First-principles data

- tetragonal TaMoN(001) on a cubic CdS(110) substrate, fit 2: r²SCAN+rVV10 minimum interfacial distance 2.67 Å, dipole-induced potential shift at the interface -1.76 eV